{"formula": "orthorhombic ZrTe5(010) on an InSe(0001) [P63/mmc] substrate", "xc": "r2SCAN+rVV10", "remark": "this method failed a lab check: work of separation", "work of separation [J/m²]": 0.18}
{"formula": "orthorhombic ordered Mg0.5Zn1.5Cu", "sg": "Cmcm", "xc": "r²SCAN", "mean Bader basin volume (Mg) [Å³]": 7.0, "mean Bader basin volume (Cu) [Å³]": 16.5, "mean Bader basin volume (Zn) [Å³]": 16.7}
{"formula": "monoclinic BiO2(111) with an orthorhombic Co2Si(100) overlayer", "xc": "r2SCAN+rVV10 with HSE06 band edges", "remark": "this method failed a lab check: a barrier's change between two metals on one substrate", "electron barrier [eV]": 0.331, "hole barrier [eV]": 1.98}
{"formula": "orthorhombic Sc6Rh5Cu", "sg": "Immm", "xc": "r²SCAN", "states at the Fermi level per eV per atom of its element (Sc 3d)": 0.42, "states at the Fermi level per eV per atom of its element (Rh 4d)": 0.31, "states at the Fermi level per eV per atom of its element (Cu 3d)": 0.17}
{"formula": "fcc Rh(100) on a cubic GaSb(100) substrate", "xc": "r2SCAN+rVV10", "shortest distance across [Å]": 2.43, "interface dipole [eV]": 0.120}
{"formula": "Be2GeSiN4", "sg": "Pc", "case": "(011) surface", "xc": "r²SCAN", "remark": "may be polar", "surface energy [J/m²]": 2.3}
{"formula": "tetragonal Cu8Co", "sg": "I4/mmm", "xc": "PET-OMat-S (machine-learned potential)", "bulk modulus [GPa]": 147}
{"formula": "cubic CuRuO3", "sg": "Im-3", "xc": "r2SCAN+U", "permittivity at 633 nm (ε1)": 5.4, "permittivity at 633 nm (ε2)": 5.8}
{"formula": "monoclinic CsCO2N5", "sg": "C2/c", "case": "n-type carriers", "xc": "r2SCAN + spin-orbit coupling", "remark": "The electrons are so heavy that they may hop rather than move in bands, which the calculation assumes", "Seebeck coefficient at 900 K (doping 1e+18 per cm³) [μV/K]": -864, "Seebeck coefficient at 900 K (doping 1e+19 per cm³) [μV/K]": -666, "Seebeck coefficient at 900 K (doping 1e+20 per cm³) [μV/K]": -467, "Seebeck coefficient at 900 K (doping 1e+21 per cm³) [μV/K]": -265}
{"formula": "Fe4CoNi", "sg": "C2/m", "xc": "r²SCAN", "states at the Fermi level per eV per atom of its element (Fe 3d)": 0.66, "states at the Fermi level per eV per atom of its element (Co 3d)": 0.23, "states at the Fermi level per eV per atom of its element (Ni 3d)": 0.84}
{"formula": "hexagonal Ti4AlC3", "sg": "P63/mmc", "xc": "r²SCAN", "net magnetic moment [μB per atom]": 0.0}
{"formula": "tetragonal MoNi6Al", "sg": "P4/mmm", "xc": "r²SCAN", "colour CIELAB (L*)": 85, "colour CIELAB (a*)": 0.00, "colour CIELAB (b*)": 2, "colour CIELAB (C*)": 2}
{"formula": "triclinic Rb2Hg2IrO6", "sg": "P-1", "xc": "HSE", "calculated least direct gap [eV]": 1.95}
{"formula": "triclinic ordered Mo0.25W0.75O3", "sg": "P1", "xc": "r²SCAN", "longitudinal speed of sound in a polycrystal [km/s]": 3.981, "transverse speed of sound in a polycrystal [km/s]": 2.610, "elastic Debye temperature [K]": 359.9}
{"formula": "tetragonal Ba2HfO4", "sg": "I4/mmm", "case": "substitutional nitrogen on the oxygen site (N_O), Wyck. 4c, x/a = 0, y/b = 0.5, z/c = 0", "xc": "r2SCAN with HSE06 band edges", "zero phonon line (electron capture at charge 0) [eV]": 2.89, "mean phonon energy (electron capture at charge 0) [meV]": 46}
{"formula": "BaMg4Ga2Pb", "sg": "P4/mmm", "xc": "r²SCAN", "remark": "without LO-TO splitting", "highest zone-center phonon frequency [cm⁻¹]": 236}
{"formula": "NiSi3P4", "sg": "Pmc21", "xc": "r²SCAN", "shear modulus [GPa]": 71, "Young's modulus [GPa]": 177}
{"formula": "fcc Cu(111) on a cubic PbS(100) substrate", "xc": "r2SCAN+rVV10", "shortest distance across [Å]": 2.41, "interface dipole [eV]": 1.16}
{"formula": "orthorhombic Mn3Pd5", "sg": "Cmmm", "xc": "r²SCAN", "remark": "not an altermagnet", "spin polarisation of a current along its best direction [%]": 0.00, "largest altermagnetic splitting [eV]": 0.00, "mean altermagnetic splitting [eV]": 0.000}
{"formula": "trigonal K3Fe(PO4)2", "sg": "P-3m1", "xc": "r2SCAN+U", "electrons per atom (filled shells, K 3p)": 6.0, "band centre from the valence band top (filled shells, K 3p) [eV]": -11.58, "electrons per atom (filled shells, Fe 3d)": 5.6, "band centre from the valence band top (filled shells, Fe 3d) [eV]": -6.26, "electrons per atom (filled shells, P 3p)": 1.1, "band centre from the valence band top (filled shells, P 3p) [eV]": -4.90}
{"formula": "Rb2S3", "sg": "Cmc21", "xc": "r2SCAN and r2SCAN+rVV10", "largest Pockels coefficient [pm/V]": 12.2, "largest n3r [pm/V]": 90.2, "largest n3r over the permittivity along the field [pm/V]": 13.8}
{"formula": "triclinic ordered AuIn0.5Ga0.5Se0.5Te1.5", "sg": "P1", "case": "under 6 GPa", "xc": "PET-OMat-S (machine-learned potential)", "lowest optical phonon at the zone centre (negative if imaginary) [cm⁻¹]": 25.56}
{"formula": "orthorhombic Y2NiRh", "sg": "Amm2", "xc": "r²SCAN", "electrons per atom (filled shells, Y 4d)": 2.0, "band centre from the Fermi level (filled shells, Y 4d) [eV]": -2.19, "electrons per atom (filled shells, Ni 3d)": 8.9, "band centre from the Fermi level (filled shells, Ni 3d) [eV]": -1.73, "electrons per atom (filled shells, Rh 4d)": 8.5, "band centre from the Fermi level (filled shells, Rh 4d) [eV]": -2.52}
{"formula": "Ga2Al2P3As", "sg": "P3m1", "xc": "GGA-PBEsol", "formation energy [eV per atom]": -0.5}